First-principles data

CdPt$_3$O$_6$ (space group Cmmm), calculated at 300 K | r²SCAN | upper cut-off frequency enclosing 50% of the integrated spectral thermal conductivity κ(ω) 64 cm-1 | upper cut-off frequency enclosing 90% of the integrated spectral thermal conductivity κ(ω) 180 cm-1
Li$_2$O$_2$ (lithium peroxide) (space group Pnma) | r²SCAN | EFG V$_{zz}$ (O) 30.7 ×10²¹ V/m² | η$_Q$(O) 0.00 | magnitude of e²qQ/h at the O site 19.0 MHz | highest O NQR frequency 5.71 MHz
BaTi$_4$Se$_8$ (space group R$\bar{3}$m) | r2SCAN+rVV10 | single-crystal elastic constant C11 92.4 GPa | single-crystal elastic constant C12 18.7 GPa | single-crystal elastic constant C13 17.3 GPa | single-crystal elastic constant C33 50.2 GPa | single-crystal elastic constant C44 14.7 GPa | single-crystal elastic constant C14 -7.6 GPa
orthorhombic neodymium orthoborate (101) on top of cubic lead selenide (100) | r2SCAN+rVV10 with HSE06 band edges (remark: 4f levels left out) | valence band step from PbSe to NdBO$_3$ -3.05 eV
Y4CO3 (space group P2/c) | HSE06 | calculated bandgap energy 0.00 eV
Fm-3m K2S(110) on R-3c Al2O3(01-12) | r2SCAN+rVV10 with HSE06 band edges | valence band step from Al$_2$O$_3$ to K$_2$S 1.88 eV | conduction band step from Al$_2$O$_3$ to K$_2$S -2.96 eV
Cu2ZrTe3 (space group C2/m), electrons | HSE06 with spin–orbit coupling | Seebeck coefficient α for a doping density of 1e+18/cm³ at 900 K 10 μV/K | Seebeck coefficient α for a doping density of 1e+19/cm³ at 900 K -40 μV/K | Seebeck coefficient α for a doping density of 1e+20/cm³ at 900 K -195 μV/K | Seebeck coefficient α for a doping density of 1e+21/cm³ at 900 K -65 μV/K
Zr$_5$AgHg$_2$ (space group I4/mmm) | r²SCAN | V/N 21.1 A^3/atom
amorphous Ge38As28Se34 | r2SCAN+rVV10 (remark: a learned potential made the glass; this method failed its lab check; its conductivities tend to be low) | harmonic (Allen-Feldman) thermal conductivity at 600 K 0.205 W m-1 K-1
Rb$_2$AgBiCl$_6$ (rubidium silver bismuth chloride) (space group Fm$\bar{3}$m) | PBEsol | calculated bandgap energy 1.57 eV
Ti$_2$Pd$_3$Au$_2$ (space group C2/m) | r²SCAN | single-crystal elastic constant C46 1.8 GPa
C$_5$H$_5$NIBr (space group P$\bar{1}$) | r2SCAN+rVV10 | E$_{hull}$ 246 meV per atom | atomization energy per atom 4.51 eV atom⁻¹ | theoretical density 2.59 g cm⁻³ | ΔE$_f$ with SOC -0.053 eV atom⁻¹